{"formula": "Ag3Ga2P3", "sg": "C2/m", "xc": "r²SCAN+rVV10", "magnetic moment [μB per formula unit]": 0.00}
{"formula": "CoPd2Ni9", "sg": "P4/mmm", "xc": "MS-B86bl", "remark": "another spin order may be lower", "magnetic moment [μB per formula unit]": 8.85}
{"formula": "CsTaN2Br6", "sg": "R3m", "xc": "r²SCAN+rVV10", "magnetic moment [μB per formula unit]": 0.00}
{"formula": "CoNi", "sg": "R-3m", "xc": "r²SCAN+rVV10", "magnetic moment [μB per formula unit]": 2.53}
{"formula": "Ba3O2Te", "sg": "I4/mmm", "xc": "DFT-r2SCAN", "magnetic moment [μB per formula unit]": 0.00}
{"formula": "Li2RhSb", "sg": "F-43m", "xc": "r²SCAN+rVV10", "magnetic moment [μB per formula unit]": 0.00}
{"formula": "Tl4SnI6", "sg": "P4/mnc", "xc": "r²SCAN+rVV10", "magnetic moment [μB per formula unit]": 0.00}
{"formula": "orthorhombic lutetium fluoride", "xc": "r²SCAN+rVV10", "magnetic moment [μB per formula unit]": 0.00}